compound & symmetry & system & observed & theory & result \\
\hline
molybdenum oxide MoO$_3$ & R3c & - & MoO3 (Pnma): Debye temperature = 340 K (calorimetric, specific heat) & r2SCAN & bulk over shear modulus 1.34; longitudinal sound speed 3.91 km/s; transverse sound speed 2.39 km/s; mean sound speed 2.64 km/s; Debye temperature 330 K; minimum lattice thermal conductivity 0.85 W/(m K) \\
gold copper tin antimonide Au$_2$Cu$_2$SnSb & R3m & - & - & PBEsol & lowest optical phonon at the zone centre (negative if imaginary) 46.41 cm⁻¹ \\
hafnium titanium tungsten silicide HfTiWSi$_6$ & P2 & - & - & HSE06 & density of states within about 0.2 eV of the Fermi level 0.198 states/eV per atom \\
potassium thallium molybdenum chloride K$_2$TlMoCl$_8$ & P2/m & - & - & HSE06 & calculated band gap 1.70 eV \\
NaLaW2O8 & I-4 & - & - & r2SCAN & field gradient Vzz (Na) -0.32 ×10²¹ V/m²; field gradient's asymmetry (Na) 0.00; quadrupole coupling size (Na) 0.803 MHz; highest NQR line (Na) 0.401 MHz; field gradient Vzz (La) -7.58 ×10²¹ V/m²; field gradient's asymmetry (La) 0.00 \\
intermetallic NbV$_5$Ru$_6$ & Cmmm & - & - & r2SCAN & mean Bader basin volume (Nb) 12.6 Å³; mean Bader basin volume (V) 9.5 Å³; mean Bader basin volume (Ru) 17.8 Å³ \\
fluorite CdF$_2$ & Fm-3m & -2.25% [111] uniaxial strain & unstrained CdF2 (fluorite, Fm-3m): refractive index = 1.576 (single crystal, at 589 nm) & G0W0+BSE & binding energy of the lowest direct exciton 0.703 eV; refractive index at 589 nm with excitons 1.627 \\
C$_8$H$_{16}$HgMnN$_{12}$S$_8$ & I-4 & - & - & r2SCAN+rVV10 & magnetic moment 0.11 μB per atom \\
intermetallic MoFe$_{14}$Ga & Cmmm & - & - & r2SCAN & magnetic moment 2.18 μB per atom \\
magnesium indium tin nitride MgIn$_2$SnN$_4$ & I-42m & - & - & HSE12s & elastic constant C13 124.2 GPa; elastic constant C33 193.2 GPa; elastic constant C44 102.1 GPa; Poisson's ratio (Hill average) 0.304; longitudinal speed of sound in a polycrystal 6.169 km/s; transverse speed of sound in a polycrystal 3.273 km/s \\
Be$_2$Si$_2$As$_3$P & C2 & - & - & r2SCAN & bulk modulus 88 GPa \\
NaSc6Hf2N9 & R3m & - & - & r2SCAN & volume 11.8 Å³ per atom \\